Simulation summary

Q: What does r2SCAN give for Ga5Rh2Y in No. 71?
A: The ω_p is 4.67 eV, the square root of the mean-square Fermi velocity is 6.13 ×10⁵ m/s, the electrical resistivity times electron MFP is 14.8 ×10⁻¹⁶ Ω m², the minimum plasma frequency is 4.00 eV, the maximum plasma energy ħω_p is 5.10 eV and the best-axis ρλ is 12.6 ×10⁻¹⁶ Ω m².

Task: estimate the r2SCAN result for La2MgPd3Ge4 in P-4m2.
Answer: ω_p 4.40 eV, square root of the mean-square Fermi velocity 6.05 ×10⁵ m/s, electrical resistivity times electron MFP 16.1 ×10⁻¹⁶ Ω m², minimum plasma frequency 3.13 eV, maximum plasma energy ħω_p 4.92 eV and best-axis ρλ 13.2 ×10⁻¹⁶ Ω m²

Q: What does r²SCAN+rVV10 give for Y8Ge3AsTe4 in R-3m?
A: The ω_p is 2.72 eV, the square root of the mean-square Fermi velocity is 6.80 ×10⁵ m/s, the electrical resistivity times electron MFP is 45.6 ×10⁻¹⁶ Ω m², the minimum plasma frequency is 2.52 eV, the maximum plasma energy ħω_p is 2.81 eV and the best-axis ρλ is 43.4 ×10⁻¹⁶ Ω m².

Task: estimate the r2SCAN result for AuCu2Pt9 in No. 123.
Answer: ω_p 5.44 eV, square root of the mean-square Fermi velocity 4.37 ×10⁵ m/s, electrical resistivity times electron MFP 8.36 ×10⁻¹⁶ Ω m², minimum plasma frequency 5.14 eV, maximum plasma energy ħω_p 5.59 eV and best-axis ρλ 8.07 ×10⁻¹⁶ Ω m²

Task: estimate the r2SCAN result for InN2SY4 in No. 187.
Answer: ω_p 3.47 eV, square root of the mean-square Fermi velocity 4.65 ×10⁵ m/s, electrical resistivity times electron MFP 19.5 ×10⁻¹⁶ Ω m², minimum plasma frequency 1.36 eV, maximum plasma energy ħω_p 4.14 eV and best-axis ρλ 13.8 ×10⁻¹⁶ Ω m²

Task: estimate the r2SCAN result for Ni2Au3Zn4 in C2/m.
Answer: ω_p 6.45 eV, square root of the mean-square Fermi velocity 8.48 ×10⁵ m/s, electrical resistivity times electron MFP 10.4 ×10⁻¹⁶ Ω m², minimum plasma frequency 5.71 eV, maximum plasma energy ħω_p 7.25 eV and best-axis ρλ 8.54 ×10⁻¹⁶ Ω m²

Q: What does r2SCAN give for ordered Cr2Sn0.5Ge0.5N in No. 187?
A: The ω_p is 3.20 eV, the square root of the mean-square Fermi velocity is 6.14 ×10⁵ m/s, the electrical resistivity times electron MFP is 29.6 ×10⁻¹⁶ Ω m², the minimum plasma frequency is 1.62 eV, the maximum plasma energy ħω_p is 3.75 eV and the best-axis ρλ is 21.5 ×10⁻¹⁶ Ω m².

Task: estimate the r2SCAN result for ordered W0.25Mo0.75 in No. 71.
Answer: ω_p 7.83 eV, square root of the mean-square Fermi velocity 8.59 ×10⁵ m/s, electrical resistivity times electron MFP 7.32 ×10⁻¹⁶ Ω m², minimum plasma frequency 7.72 eV, maximum plasma energy ħω_p 7.89 eV and best-axis ρλ 7.23 ×10⁻¹⁶ Ω m²

Q: What does r2SCAN give for LaMg3Pd2 in No. 12?
A: The ω_p is 3.80 eV, the square root of the mean-square Fermi velocity is 5.09 ×10⁵ m/s, the electrical resistivity times electron MFP is 18.3 ×10⁻¹⁶ Ω m², the minimum plasma frequency is 3.27 eV, the maximum plasma energy ħω_p is 4.42 eV and the best-axis ρλ is 13.7 ×10⁻¹⁶ Ω m².

Q: What does r2SCAN give for SrMg5Cu2 in Immm?
A: The ω_p is 5.83 eV, the square root of the mean-square Fermi velocity is 7.69 ×10⁵ m/s, the electrical resistivity times electron MFP is 11.9 ×10⁻¹⁶ Ω m², the minimum plasma frequency is 5.47 eV, the maximum plasma energy ħω_p is 6.45 eV and the best-axis ρλ is 9.98 ×10⁻¹⁶ Ω m².

Task: estimate the r2SCAN result for Ga7Zn3 in No. 12.
Answer: ω_p 9.63 eV, square root of the mean-square Fermi velocity 13.3 ×10⁵ m/s, electrical resistivity times electron MFP 7.52 ×10⁻¹⁶ Ω m², minimum plasma frequency 8.70 eV, maximum plasma energy ħω_p 10.14 eV and best-axis ρλ 6.70 ×10⁻¹⁶ Ω m²

Task: estimate the r2SCAN result for GaHf2Mo in No. 123.
Answer: ω_p 4.34 eV, square root of the mean-square Fermi velocity 5.08 ×10⁵ m/s, electrical resistivity times electron MFP 13.8 ×10⁻¹⁶ Ω m², minimum plasma frequency 3.55 eV, maximum plasma energy ħω_p 4.69 eV and best-axis ρλ 11.7 ×10⁻¹⁶ Ω m²